Computed values

r2SCAN with HSE06 band edges predicts that a Dy-for-Mg substitution in niningerite (MgS) (in the growth that favours it most) (remark: further charges may be stable) has an energy of formation for net charge +1 with the electron chemical potential at the VBM of -2.46 eV and an energy of formation for net charge 0 with the electron chemical potential at the VBM of 1.12 eV.

DFT (r2SCAN) gives a neutral missing Ga atom in rhombohedral ordered PdGa0.25Al0.75 (space group No. 146) (32-atom cell, from the pure elements) an E_form of 2.24 eV.

DFT (r2SCAN) predicts that cubic erbium arsenide ErAs (space group No. 225) has a heat of formation of -1.80 eV/atom. In experiments on it, the formation enthalpy is -75.6 kcal/mol, or -1.64 eV/atom (NaCl structure).

r2SCAN+U gives rhombohedral lithium neptunium oxide Li7NpO6 (space group No. 146) an energy above the convex hull of 37 meV atom⁻¹ and a ρ_calc of 4.49 g/cm³.

Boltzmann equation in PET-OMat, on a structure that the potential relaxed and DFT didn't predicts that orthorhombic vanadium fluoride VF2 (space group No. 31) (temperature: 300) (remark: without scattering by spins) has a κL along b at room temperature (BTE, MLIP) of 5.04 W/m-K and a κph ∥ c (300 K, BTE, ML potential) of 6.10 W/m-K.

PET-MAD-S 1.6 (machine-learned potential) predicts that a neutral Rh-on-Ga antisite in B2 RhGa (space group Pm-3m) (32-atom cell, Rh-rich) has an E_form of 0.20 eV.

DFT (r2SCAN) predicts that orthorhombic Sc-Zn-Al compound ScZn2Al (space group No. 38) has an orbital-resolved DOS at EF for Sc 3d (eV⁻¹ per Sc atom) of 1.09, an orbital-resolved DOS at EF for Zn 3d (eV⁻¹ per Zn atom) of 0.016 and an orbital-resolved DOS at EF for Al 3p (eV⁻¹ per Al atom) of 0.34.

r2SCAN+rVV10 and r2SCAN gives tetragonal BiAlTeCl4 (space group No. 82) a Raman shift Δν̃ of the most intense peak of 62 cm⁻¹, an area fraction of the most intense Raman line in per cent of 15, a differential Raman cross section per unit volume of the strongest line of 600 ×10⁻⁹ per cm per sr, a Raman efficiency summed over all modes of 4000 ×10⁻⁹ per cm per sr and a mean ε∞ of 3.95.